## Cu2MgGeTe4 (I-42m), Li on Mg's site, in the growth that favours it most
r²SCAN+rVV10 with HSE06 band edges results
defect formation energy of the 0 charge state for EF at the valence band edge: 0.38 eV
defect formation energy of the -1 charge state for EF at the valence band edge: 0.42 eV

## AgLa3SiS7 (P63), S vacancy (VS), 6c site (0.12, 0.59, 0.77), most favorable growth conditions for this defect
r²SCAN with HSE06 band edges results
remark: further charges may be stable
defect formation energy of the +2 charge state for EF at the valence band edge: -1.56 eV
defect formation energy of the +1 charge state for EF at the valence band edge: 0.32 eV
defect formation energy of the 0 charge state for EF at the valence band edge: 1.57 eV

## hexagonal La2O3 (P-3m1), Co substituting for La (CoLa), at the chemical potential limit most favorable to the defect
r²SCAN with HSE06 band edges results
defect formation energy of the -3 charge state for EF at the valence band edge: 12.65 eV
defect formation energy of the -4 charge state for EF at the valence band edge: 17.75 eV

## HfBa2O4 (I4/mmm), Sm substituting for Ba (SmBa), at the chemical potential limit most favorable to the defect
r²SCAN with HSE06 band edges results
remark: further charges may be stable
defect formation energy of the +1 charge state for EF at the valence band edge: -2.85 eV
defect formation energy of the 0 charge state for EF at the valence band edge: 1.92 eV

## Ge3SiO8 (P3221), H in an interstitial position (H(i)), at the chemical potential limit most favorable to the defect
r²SCAN with HSE06 band edges results
defect formation energy of the +1 charge state for EF at the valence band edge: -2.47 eV
defect formation energy of the -1 charge state for EF at the valence band edge: 7.02 eV

## Ca5BaTe6 (C2/m), Ca interstitial (Ca(i)), at the chemical potential limit most favorable to the defect
r²SCAN+rVV10 with HSE06 band edges results
remark: further charges may be stable
defect formation energy of the +2 charge state for EF at the valence band edge: -1.07 eV
defect formation energy of the +1 charge state for EF at the valence band edge: 1.05 eV
defect formation energy of the 0 charge state for EF at the valence band edge: 3.27 eV

## SrCa4P8 (C2/m), interstitial H, in the growth that favours it most
r²SCAN with HSE06 band edges results
remark: further charges may be stable
defect formation energy of the +1 charge state for EF at the valence band edge: 0.19 eV
defect formation energy of the -1 charge state for EF at the valence band edge: 2.91 eV

## InY3O6 (R-3), In interstitial (In(i)), at the chemical potential limit most favorable to the defect
r²SCAN with HSE06 band edges results
defect formation energy of the -3 charge state for EF at the valence band edge: 17.72 eV

## 1T-SnS2, Ga substituting for Sn (GaSn), at the chemical potential limit most favorable to the defect
r²SCAN+rVV10 with HSE06 band edges results
defect formation energy of the +3 charge state for EF at the valence band edge: -1.12 eV
defect formation energy of the +2 charge state for EF at the valence band edge: -0.51 eV
defect formation energy of the -1 charge state for EF at the valence band edge: 2.14 eV

## Al4SiC4 (P63mc), P on Si's site, in the growth that favours it most
r²SCAN with HSE06 band edges results
defect formation energy of the +1 charge state for EF at the valence band edge: 0.40 eV
defect formation energy of the 0 charge state for EF at the valence band edge: 2.31 eV

## WCu2O4 (P-1), O vacancy (VO), Wyckoff position 2i (0.49, 0.45, 0.66), at the chemical potential limit that most favours the defect
r²SCAN with HSE06 band edges results
remark: further charges may be stable
defect formation energy of the +1 charge state for EF at the valence band edge: 1.70 eV
defect formation energy of the 0 charge state for EF at the valence band edge: 2.85 eV

## Zn2CuCa2P3 (P63/mmc), La substituting for Ca (LaCa), at the chemical potential limit most favorable to the defect
r²SCAN with HSE06 band edges results
defect formation energy of the +1 charge state for EF at the valence band edge: 0.23 eV
defect formation energy of the 0 charge state for EF at the valence band edge: 1.00 eV

## C10H14N8O4S2 (P21/c), H vacancy (VH), position 4e, fractional coordinates 0.43, 0.11, 0.42, with the crystal's decomposition phases as atomic reservoirs
r²SCAN+rVV10 with HSE06 band edges results
defect formation energy of the +2 charge state for EF at the valence band edge: 1.16 eV
defect formation energy of the +1 charge state for EF at the valence band edge: 0.47 eV
defect formation energy of the 0 charge state for EF at the valence band edge: 1.06 eV
defect formation energy of the -1 charge state for EF at the valence band edge: 3.79 eV

## AgMg2InSe4 (Cm), Ni on Mg's site, site 2a at 0.23 0 0.58, in the growth that favours it most
r²SCAN+rVV10 with HSE06 band edges results
remark: further charges may be stable
defect formation energy of the 0 charge state for EF at the valence band edge: 0.61 eV
defect formation energy of the -1 charge state for EF at the valence band edge: 1.90 eV

## palmierite (K2PbS2O8), Tl substituting for Pb (TlPb), at the chemical potential limit most favorable to the defect
r²SCAN with HSE06 band edges results
remark: further charges may be stable
defect formation energy of the -1 charge state for EF at the valence band edge: 2.20 eV

## Ba3Al4O9 (P-1), interstitial Al, in the growth that favours it most
r²SCAN with HSE06 band edges results
remark: further charges may be stable
defect formation energy of the +3 charge state for EF at the valence band edge: -6.92 eV
defect formation energy of the +2 charge state for EF at the valence band edge: -4.72 eV
defect formation energy of the +1 charge state for EF at the valence band edge: -1.54 eV

## ZnNaP (P4/nmm), H in an interstitial position (H(i)), at the chemical potential limit most favorable to the defect
r²SCAN with HSE06 band edges results
defect formation energy of the +1 charge state for EF at the valence band edge: 1.02 eV
defect formation energy of the 0 charge state for EF at the valence band edge: 2.33 eV
defect formation energy of the -1 charge state for EF at the valence band edge: 2.93 eV

## Cu6TaNbSe8 (F-43m), Nb vacancy, in the growth that favours it most
r²SCAN with HSE06 band edges results
defect formation energy of the -2 charge state for EF at the valence band edge: 4.71 eV
defect formation energy of the -3 charge state for EF at the valence band edge: 7.45 eV

## Ba6Te3SeS2 (C2/m), N substituting for S (NS), at the chemical potential limit most favorable to the defect
r²SCAN+rVV10 with HSE06 band edges results
defect formation energy of the +2 charge state for EF at the valence band edge: 0.87 eV
defect formation energy of the 0 charge state for EF at the valence band edge: 1.80 eV
defect formation energy of the -1 charge state for EF at the valence band edge: 3.09 eV

## Cu2Sr4O7 (P21/c), F substituting for O (FO), position 4e, fractional coordinates 0.31, 0.73, 0.19, with the crystal's decomposition phases as atomic reservoirs
r²SCAN with HSE06 band edges results
remark: further charges may be stable
defect formation energy of the +1 charge state for EF at the valence band edge: -0.59 eV
defect formation energy of the 0 charge state for EF at the valence band edge: 0.68 eV
defect formation energy of the -1 charge state for EF at the valence band edge: 3.45 eV

## wurtzite-stannite ZnCu2GeS4, H in an interstitial position (H(i)), at the chemical potential limit most favorable to the defect
r²SCAN with HSE06 band edges results
defect formation energy of the +1 charge state for EF at the valence band edge: 1.03 eV
defect formation energy of the 0 charge state for EF at the valence band edge: 2.47 eV
defect formation energy of the -1 charge state for EF at the valence band edge: 3.19 eV

## CaSr2O3 (P-3m1), Fe substituting for Ca (FeCa), at the chemical potential limit most favorable to the defect
r²SCAN with HSE06 band edges results
defect formation energy of the +2 charge state for EF at the valence band edge: -1.84 eV
defect formation energy of the +1 charge state for EF at the valence band edge: -0.95 eV
defect formation energy of the 0 charge state for EF at the valence band edge: 1.66 eV
defect formation energy of the -1 charge state for EF at the valence band edge: 5.86 eV

## MoLa6O12 (R-3), Ce substituting for La (CeLa), at the chemical potential limit most favorable to the defect
r²SCAN with HSE06 band edges results
remark: further charges may be stable
defect formation energy of the +1 charge state for EF at the valence band edge: -2.56 eV

## AuK2P (Cmcm), K vacancy (VK), at the chemical potential limit most favorable to the defect
r²SCAN+rVV10 with HSE06 band edges results
remark: further charges may be stable
defect formation energy of the -1 charge state for EF at the valence band edge: 1.18 eV

## FeSi4P4 (P1), interstitial H, in the growth that favours it most
r²SCAN with HSE06 band edges results
defect formation energy of the +1 charge state for EF at the valence band edge: 0.11 eV
defect formation energy of the -1 charge state for EF at the valence band edge: 3.25 eV

## beta-GaS (P63/mmc), Cl substituting for S (ClS), at the chemical potential limit most favorable to the defect
r²SCAN+rVV10 with HSE06 band edges results
defect formation energy of the +1 charge state for EF at the valence band edge: -0.06 eV
defect formation energy of the 0 charge state for EF at the valence band edge: 1.51 eV
defect formation energy of the -1 charge state for EF at the valence band edge: 3.21 eV

## PrInO3 (Pnma), Cl on O's site, site 4c at 0.45 0.25 0.62, in the growth that favours it most
r²SCAN with HSE06 band edges results
defect formation energy of the +1 charge state for EF at the valence band edge: -0.41 eV
defect formation energy of the 0 charge state for EF at the valence band edge: 3.78 eV

## In2MoO10Te2 (P21/c), Te on the Mo site (TeMo), at the chemical potential limit most favorable to the defect
r²SCAN+rVV10 with HSE06 band edges results
remark: further charges may be stable
defect formation energy of the -2 charge state for EF at the valence band edge: 6.50 eV
defect formation energy of the -3 charge state for EF at the valence band edge: 9.64 eV

## sulvanite VCu3S4 (P-43m), Cl substituting for S (Cl(S)), at the chemical potential limit most favorable to the defect
r²SCAN with HSE06 band edges results
defect formation energy of the +1 charge state for EF at the valence band edge: 0.21 eV
defect formation energy of the 0 charge state for EF at the valence band edge: 1.09 eV
defect formation energy of the -1 charge state for EF at the valence band edge: 2.84 eV

## zinc-blende InP (F-43m), Pb on In's site, in the growth that favours it most
r²SCAN+rVV10 with HSE06 band edges results
remark: further charges may be stable
defect formation energy of the +1 charge state for EF at the valence band edge: -0.04 eV
defect formation energy of the -1 charge state for EF at the valence band edge: 2.94 eV

## La4SiO8 (Pnma), La interstitial (La(i)), at the chemical potential limit most favorable to the defect
r²SCAN with HSE06 band edges results
remark: further charges may be stable
defect formation energy of the +4 charge state for EF at the valence band edge: -5.95 eV
defect formation energy of the +3 charge state for EF at the valence band edge: -5.67 eV
defect formation energy of the +2 charge state for EF at the valence band edge: -1.76 eV

## ilmenite-type MgGeO3 (R-3), Ge vacancy (VGe), at the chemical potential limit most favorable to the defect
r²SCAN with HSE06 band edges results
defect formation energy of the +1 charge state for EF at the valence band edge: 5.59 eV
defect formation energy of the 0 charge state for EF at the valence band edge: 7.54 eV
defect formation energy of the -3 charge state for EF at the valence band edge: 15.68 eV
defect formation energy of the -4 charge state for EF at the valence band edge: 20.22 eV